DFT results

r2SCAN with HSE06 band edges predicts that Cl on O's site in hexagonal La2O3 (space group P-3m1) (site 1a at 0 0 0, in the growth that favours it most) (remark: further charges may be stable) has a formation energy ΔEf with the Fermi level at the center of the bandgap of -0.48 eV.

r2SCAN+rVV10 with HSE06 band edges predicts that Hg on Mg's site in MgHgSn2As4 (space group I-4) (in the growth that favours it most) has a formation energy ΔEf with the Fermi level at the center of the bandgap of 0.10 eV.

r2SCAN+rVV10 with HSE06 band edges predicts that Te(Bi) in CaMg2Bi2 (space group P-3m1, trigonal) (at the allowed chemical potentials that minimize its formation energy) (remark: further charges may be stable) has a formation energy ΔEf with the Fermi level at the center of the bandgap of 0.48 eV.

r2SCAN+rVV10 with HSE06 band edges gives Tb on Zn's site in Zn4TeSe3 (space group P-43m) (in the growth that favours it most) a formation energy ΔEf with the Fermi level at the center of the bandgap of 1.34 eV.

r2SCAN+rVV10 with HSE06 band edges gives N on B's site in BN (space group P63/mmc) (in the growth that favours it most) (remark: further charges may be stable; The perfect crystal gains by a distortion that a defect or a carrier set off in another calculation, so it is probably unstable at 0 K, and these numbers are for the undistorted form) a formation energy ΔEf with the Fermi level at the center of the bandgap of 5.95 eV.

r2SCAN with HSE06 band edges predicts that Al on Zn's site in Mg2ZnSe2S (space group Cmc21) (in the growth that favours it most) (remark: further charges may be stable) has a formation energy ΔEf with the Fermi level at the center of the bandgap of -0.49 eV.

r2SCAN with HSE06 band edges gives B(Ge) in Ge7Si25 (space group P1, triclinic) (Wyckoff site 1a, (x, y, z) = (0.87, 0.37, 0.75), atomic chemical potentials minimizing the defect formation energy) a formation energy ΔEf with the Fermi level at the center of the bandgap of 0.62 eV.

r2SCAN with HSE06 band edges predicts that Mg(Sc) in ordered Sc2Se0.5S2.5 (space group C2/m, monoclinic) (4i site at (0.49, 0, 0.73), under the growth conditions most favorable for the defect) (remark: further charges may be stable) has a formation energy ΔEf with the Fermi level at the center of the bandgap of 0.63 eV.